Calculated properties

When Pt₆Y₂Ge (space group No. 164) is calculated with DFT (r2SCAN), the absorptive part of the interband relative permittivity at 0.5 eV is 74, the absorptive part of the interband relative permittivity at 0.75 eV is 67, the absorptive part of the interband relative permittivity at 1 eV is 30, the absorptive part of the interband relative permittivity at 1.25 eV is 24, the absorptive part of the interband relative permittivity at 1.5 eV is 25 and the absorptive part of the interband relative permittivity at 2 eV is 22. We ran DFT (r2SCAN) on Mg3Ag3Sn (space group P63/m) and found that its absorptive part of the interband relative permittivity at 0.5 eV is 110, its absorptive part of the interband relative permittivity at 0.75 eV is 70, its absorptive part of the interband relative permittivity at 1 eV is 52, its absorptive part of the interband relative permittivity at 1.25 eV is 43, its absorptive part of the interband relative permittivity at 1.5 eV is 41 and its absorptive part of the interband relative permittivity at 2 eV is 25. We ran DFT (r2SCAN) on MgPdSi2 (space group P21/m) and found that its absorptive part of the interband relative permittivity at 0.5 eV is 14, its absorptive part of the interband relative permittivity at 0.75 eV is 15, its absorptive part of the interband relative permittivity at 1 eV is 15, its absorptive part of the interband relative permittivity at 1.25 eV is 12, its absorptive part of the interband relative permittivity at 1.5 eV is 12 and its absorptive part of the interband relative permittivity at 2 eV is 15. When Rh₂BaSb (space group No. 166) is calculated with r2SCAN+rVV10, the absorptive part of the interband relative permittivity at 3 eV is 12 and the absorptive part of the interband relative permittivity at 5 eV is 4.8. We ran DFT (r2SCAN) on Pd₅YCa₄ (space group No. 123) and found that its absorptive part of the interband relative permittivity at 0.5 eV is 28, its absorptive part of the interband relative permittivity at 0.75 eV is 49, its absorptive part of the interband relative permittivity at 1 eV is 48, its absorptive part of the interband relative permittivity at 1.25 eV is 31, its absorptive part of the interband relative permittivity at 1.5 eV is 18 and its absorptive part of the interband relative permittivity at 2 eV is 7.5. When Rh₃Si₇ (space group No. 229) is calculated with DFT (r2SCAN), the absorptive part of the interband relative permittivity at 3 eV is 29 and the absorptive part of the interband relative permittivity at 5 eV is 15. When D022 Pd₃V is calculated with DFT (r2SCAN), the absorptive part of the interband relative permittivity at 0.5 eV is 79, the absorptive part of the interband relative permittivity at 0.75 eV is 80, the absorptive part of the interband relative permittivity at 1 eV is 68, the absorptive part of the interband relative permittivity at 1.25 eV is 47, the absorptive part of the interband relative permittivity at 1.5 eV is 36 and the absorptive part of the interband relative permittivity at 2 eV is 25. We ran DFT (r2SCAN) on Sn₁₂Au₄Sr (space group No. 204) and found that its absorptive part of the interband relative permittivity at 0.5 eV is 66, its absorptive part of the interband relative permittivity at 0.75 eV is 57, its absorptive part of the interband relative permittivity at 1 eV is 46, its absorptive part of the interband relative permittivity at 1.25 eV is 53, its absorptive part of the interband relative permittivity at 1.5 eV is 52 and its absorptive part of the interband relative permittivity at 2 eV is 32. We ran DFT (r2SCAN) on Zn₂Ce (space group No. 74) and found that its absorptive part of the interband relative permittivity at 0.5 eV is 62, its absorptive part of the interband relative permittivity at 0.75 eV is 52, its absorptive part of the interband relative permittivity at 1 eV is 40, its absorptive part of the interband relative permittivity at 1.25 eV is 30, its absorptive part of the interband relative permittivity at 1.5 eV is 27 and its absorptive part of the interband relative permittivity at 2 eV is 19. We ran DFT (r2SCAN) on Al₈Au₄LaGe (space group No. 139) and found that its absorptive part of the interband relative permittivity at 3 eV is 17 and its absorptive part of the interband relative permittivity at 5 eV is 7.3. When CuSr₂Si₃ (space group No. 69) is calculated with DFT (r2SCAN), the absorptive part of the interband relative permittivity at 3 eV is 13 and the absorptive part of the interband relative permittivity at 5 eV is 7.5. When PtIrRhTi (space group No. 47) is calculated with DFT (r2SCAN), the absorptive part of the interband relative permittivity at 3 eV is 35 and the absorptive part of the interband relative permittivity at 5 eV is 6.8.